Simulation summary

crystal; symmetry; case; method; remark; result
PbTi2O5(010) surface; Pmmn, No. 59; outermost layer O, subsurface Ti, O and PbO, from the bulk band edges; HSE06; -; surface ionisation energy 6.69 eV
MgMnGe2O6; R3, No. 146; temperature: 300; Boltzmann equation in r2SCAN+U; -; "mean phonon Γ/ω at room temperature (r2SCAN+U BTE) 1.53 %; relative contribution of phonon coherences to the lattice thermal conductivity at room temperature (BTE, r2SCAN+U) 2.88 %"
Y6MoO12; R-3, No. 148; -; r2SCAN; -; "high-frequency edge of the phonon DOS 763 cm-1; centroid of the phonon DOS 334 cm-1; Debye temp. (from avg. phonon frequency) 641 K; largest frequency gap in the phonon band structure 61 cm-1; vibrational zero-point energy 62.2 meV atom⁻¹; constant-volume specific heat capacity at 298 K 0.455 J/(g K)"
dhcp La; -; La 3d XPS peak, reference: fcc lanthanum, in space group 225; r2SCAN; -; core-level shift in the initial-state approximation 0.05 eV
alpha-quartz GeO2; -; Y substitutional on Ge adjacent to an Al substitutional on Ge; r2SCAN; "Al_Ge–Y_Ge can rearrange into a lower defect; the host may rearrange around Al_Ge–Y_Ge(+2); Y_Ge can rearrange into a lower defect; the host may rearrange around Y_Ge(+2); a lower state of Y_Ge(+2) may be missing"; binding energy E_b (energy cost of separating the pair) for (Al_Ge–Y_Ge)^+2 from Al_Ge^0 + Y_Ge^+2 0.34 eV
BaBi7Ti6O24; P1, No. 1; -; HSE06; -; calculated band-gap energy 0.87 eV
K3CeY3Se8; R-3m; -; r2SCAN+rVV10 shifted to the HSE06 gap; -; "calculated absorption threshold measured from the band-gap energy 0.41 eV; direct-transition absorption onset at α = 10 × 10⁴ cm⁻¹ 2.61 eV; absorption coefficient at 589 nm from direct transitions 0.026 per μm; maximum theoretical PV efficiency for a 0.5-micrometer-thick absorber (direct absorption only) 12.8 %"
BaCaZn2In2; P-3m1; -; r2SCAN; -; "orbital-resolved DOS at E_F for Ba 5d (eV⁻¹ per Ba atom) 0.61; orbital-resolved DOS at E_F for Ca 3d (eV⁻¹ per Ca atom) 0.29; orbital-resolved DOS at E_F for Zn 3d (eV⁻¹ per Zn atom) 0.007; orbital-resolved DOS at E_F for In 5s (eV⁻¹ per In atom) 0.016; orbital-resolved DOS at E_F for In 5p (eV⁻¹ per In atom) 0.48"
MgCdSSe; Pm; neutral Cd vacancy (next to 1 S and 3 Se), 32-atom cell, from the pure elements; MS-PBEl; doubtful: it includes the strain energy of another functional's geometry; energy of formation 3.27 eV
C28H34; P-1, No. 2; -; r2SCAN+rVV10; -; incompressibility 12 GPa
La4N2Te3; Pnma, No. 62; -; r2SCAN+rVV10; -; "C44 22.2 GPa; C55 26.0 GPa; C66 19.0 GPa"
KAsClF3; P-1; -; r2SCAN; -; effective mass of electrons 6.40 m0
C14H9IN2; P-1, No. 2; -; r2SCAN+rVV10; -; "minimum C–H interatomic distance 1.08 angstrom; minimum C–N interatomic distance 1.16 angstrom; C–C nearest-neighbor distance 1.38 angstrom; minimum C–I interatomic distance 2.10 angstrom"
TaMoNi6; Pmm2, No. 25; -; r2SCAN; -; "unscreened Drude plasma energy 3.23 eV; lowest unscreened intraband plasma energy over electric-field directions 2.21 eV; energy of the lowest plasmon mode 10.12 eV; α_s (opaque sample) 39 %; daylight transmission at 10 nm thickness 12 %; hyperbolic window width 0.00 eV"
CaIn2P2; R-3m; at 600 K; r2SCAN+rVV10; -; "median mean free path of heat carriers 40 nm; median phonon group velocity (heat-carrying modes) 2.5 km/s; median phonon scattering time for heat-carrying modes 14 ps"
tetragonal perovskite CsSrCl3; -; -; r2SCAN+rVV10; -; energy separation between the two highest valence bands 0.00 eV
Cs2ZrBr3Cl3; P1, No. 1; -; r2SCAN+rVV10; -; mixing enthalpy with respect to P-3m1 Cs2ZrCl6 and P-3m1 Cs2ZrBr6 5.193 meV atom⁻¹
ScZrBi; I4/mmm, No. 139; (110) plane strained biaxially by -4.5%, remaining dimensions unchanged; MACE-MPA-0 (machine-learned potential); -; "total energy per atom referenced to zero strain 66.84 meV atom⁻¹; mean in-plane normal stress in the tension-positive convention -11.29 GPa"
NaBi3O4Br2; Amm2, No. 38; -; r2SCAN; -; atomic volume 19.7 Å³ per atom
RuPt2PdSi4; Pm; -; LAK; doubtful: it includes the strain energy of another functional's geometry; heat of formation -0.58 eV atom⁻¹
La5MgTe8; I-4, No. 82; -; r2SCAN+rVV10; -; "electric field gradient (EFG) V_zz at magnesium nuclei 1.77 ×10²¹ V/m²; Mg-site field-gradient asymmetry parameter 0.00; Mg NQCC (absolute value) 8.51 MHz; highest Mg NQR frequency 2.55 MHz"
AuCrF6; R-3, No. 148; temperature: 600 K; r2SCAN+U; -; "a-axis phonon thermal conductivity κ_ph 3.6 W/m-K; lattice thermal conductivity κ_l in the b direction 3.6 W/m-K; κ_L along c 4.8 W/m-K"
vanadium dihydride/silicon(100); -; -; r2SCAN; -; energy per unit interface area 1.33 J/m²
OsO3F2; P21/c; -; r2SCAN+rVV10; without LO-TO splitting; ω_max(Γ) 1032 cm-1
Nb3Au2; I4/mmm, No. 139; -; r2SCAN; -; "resistivity at room temperature with current parallel to a 26 μΩ-cm; resistivity parallel to c at room temperature 38 μΩ-cm"
Bi2Se2S; R-3m, No. 166; valence-band holes; r2SCAN + SOC; The undoped crystal's own electrons and holes change the coefficient by 10 μV/K or more up to 10¹⁸ per cm³ at 300 K, up to 10¹⁹ at 600 K and up to 10²⁰ at 900 K, and the second set's often at heavier doping and lower temperature too. Those values, of which some even have their sign reversed, hang on the gap, and on giving electrons and holes the same relaxation time. r2SCAN usually makes a gap too narrow. HSE06 gives these bands a gap of 0.13 eV; "S (600 K, doping 1e+19 cm⁻³) 191 μV/K; S (600 K, doping 1e+20 cm⁻³) 208 μV/K; S (600 K, doping 1e+21 cm⁻³) 94 μV/K"
Ge4Se3S; P-1, No. 2; S self-interstitial; r2SCAN+rVV10 with HSE06 band edges; further charges may be stable; "E(+2/0) - E_VBM 0.11 eV; E_CBM - E(+2/0) 1.34 eV; E(0/−2) - E_VBM 1.00 eV; E_CBM - E(0/−2) 0.46 eV"
Ba3Ge2Si2; C2/m; -; r2SCAN; -; atomic volume 30.7 Å³ per atom
Ca4MgZn2; R-3m, No. 166; -; r2SCAN; -; atomic volume 29.3 Å³ per atom
Ba2Ta2TeO10; Pbca, No. 61; temperature: 600 K; r2SCAN; -; "size of cubic forces relative to harmonic forces in per cent for classical thermal motion 19; percentage contribution of four-phonon processes to the scattering of heat-carrying phonons 10; percentage of κ_lat carried by phonon coherences 33"
Zr3In2N2; R-3m; -; r2SCAN; -; atomic volume 16.6 Å³ per atom
Cd(XeF2)(BF4)2; P21/c, No. 14; -; r2SCAN+rVV10; -; "hole effective mass along the b axis 7.2 m0; m_h* along c 12 m0"